Computed values

Formula  Space group  System  Method  Remark  Result  experimental value
Lu₁₅AgBi₁₆O₄₈  P1  -  r²SCANh  -  theoretical band gap with spin-orbit coupling 3.22 eV; density 9.30 g/cm³; energy above competing phases 43 meV/atom  -
Ba₂AmTaO₆  R3̄  -  r²SCAN shifted to the HSE06 gap  -  onset of direct absorption at 1 per μm 3.25 eV; theoretical onset above band gap 0.21 eV; onset of direct absorption at 10 per μm 3.28 eV; direct absorption at 589 nm 0.00 per μm; efficiency of an ideal solar cell 0.5 μm thick by direct absorption 1.4 %  -
ZrPN₃  C2/c  p-type carriers  HSE06 + spin-orbit coupling  -  highest power factor over relaxation time (300 K) 7.1 ×10¹⁰ W/(m K² s); highest power factor over relaxation time (600 K) 17 ×10¹⁰ W/(m K² s); highest power factor over relaxation time (900 K) 26 ×10¹⁰ W/(m K² s)  -
K₂(BF₄)F₂  Cm  -  r²SCAN  -  theoretical least direct gap 2.70 eV  -
CsAg₂P₂Se₆  P1̄  -  r²SCAN+rVV10  -  mean Bader charge (Cs) 0.82 e; mean Bader charge (Ag) 0.35 e; mean Bader charge (P) 0.45 e; mean Bader charge (Se) -0.40 e  -
garnet Y₃Al₅O₁₂  -  molybdenum diffusing interstitially, q = +2, unpaired electrons: 2  HSE  -  migration barrier (in all three dimensions) 1.10 eV  -
LaNiAl  C2/m  [010]–[100] shear strain: +2.25%  r²SCAN  -  density of states within about 0.2 eV of the Fermi level 0.455 states/eV per atom; energy relative to the unstrained cell 1.767 meV/atom; shear stress 1.205 GPa  -
Y₅Tl₃  P6₃/mcm  -  r²SCAN  -  mean Bader charge (Y) 1.37 e; mean Bader charge (Tl) -2.29 e  -
Si₀.₇₁P₀.₁₅Zr₀.₁₄O₂.₀₈ glass  -  -  r²SCAN+rVV10  a learned potential made the glass; this method failed its lab check; its conductivities tend to be low  Allen-Feldman thermal conductivity (100 K) 0.424 W/(m K); Allen-Feldman thermal conductivity (150 K) 0.572 W/(m K); Allen-Feldman thermal conductivity (200 K) 0.672 W/(m K); Allen-Feldman thermal conductivity (250 K) 0.745 W/(m K); Allen-Feldman thermal conductivity (400 K) 0.879 W/(m K); Allen-Feldman thermal conductivity (500 K) 0.930 W/(m K)  -
As₂TeSeI₂  Pm  -  r²SCAN+rVV10  -  field gradient Vzz (Te) -11.5 ×10²¹ V/m²; field gradient's asymmetry (Te) 0.51; field gradient Vzz (Se) -11.2 ×10²¹ V/m²; field gradient's asymmetry (Se) 0.21  -
MgY₃Co₈  R3m  V_Y⁰ center (next to 12 Co and 4 Y), 36-atom supercell, referenced to the pure elements  r²SCAN  -  formation energy 0.86 eV  -
C₁₃H₁₉NO₂  P1̄  -  r²SCAN+rVV10  -  nearest neighbours (H–N) 1.03 Å; nearest neighbours (C–H) 1.09 Å; nearest neighbours (C–O) 1.22 Å; nearest neighbours (C–C) 1.35 Å  -
Zr₃ScAg₄  I4mm  -  GGA-PBEsol  without LO-TO splitting  highest zone-center phonon frequency 233 cm⁻¹  -
ScTiSbO6  P-31c  Cr on Sc's site  HSE  -  transition level above valence band (0/-1) 4.05 eV; transition level below conduction band (0/-1) 0.39 eV  -
amorphous Si66Ge34 oxide  -  -  r²SCAN  a learned potential made the glass  static dielectric constant 4.477  -
Ba₂BiInSe₅  Cmc2₁  -  r²SCAN+rVV10 and r²SCAN  signs depend on the cell's orientation  piezoelectric stress coefficient (e15) 0.30 C/m²; piezoelectric stress coefficient (e24) 0.14 C/m²; piezoelectric stress coefficient (e31) 0.09 C/m²; piezoelectric stress coefficient (e32) 0.37 C/m²; piezoelectric stress coefficient (e33) -0.05 C/m²  -
AsS₂  P1̄  -  r²SCAN+rVV10  -  elastic constant (C44) 13.2 GPa; elastic constant (C55) 27.7 GPa; elastic constant (C66) 9.9 GPa; elastic constant (C14) 5.4 GPa; elastic constant (C15) 3.3 GPa; elastic constant (C16) -0.9 GPa  -
Sr0.917Ca0.083Ta2O6  Pnma  random alloy  HSE  -  theoretical band gap with spin-orbit coupling 4.85 eV; theoretical gap bowing 0.05 eV  -
SnSe  R3m  -  r²SCAN+rVV10  -  electron density of states mass 0.79 m_e; effective density of conduction states at 300 K 1.8e+19 per cm³; distance to the next conduction band 0.94 eV; hole mass 0.12 m_e; hole density of states mass 0.79 m_e; effective density of valence states at 300 K 1.8e+19 per cm³  SnSe (orthorhombic, distorted NaCl, Pnma): hole mass 0.15 m_e
LiCaNp₂O₈  C2/m  -  HSE  -  theoretical band gap 2.28 eV  -
PdP2O6  C2/c  -  HSE  -  theoretical least direct gap 3.98 eV; theoretical band gap with spin-orbit coupling 3.86 eV  -
MgTi₆Pd₁₂  R3̄  -  r²SCAN  -  states at the Fermi level per eV per atom of its element (Ti 3d) 1.36; states at the Fermi level per eV per atom of its element (Pd 4d) 0.23  -
Tl₃RhCl₇  Cm  -  r²SCAN+rVV10  -  states at Fermi level with spin-orbit coupling 0.64 per eV per atom  -
AgZnTe₂  I4̄2d  -  r²SCAN  -  shear modulus 6 GPa; Young's modulus 18 GPa  -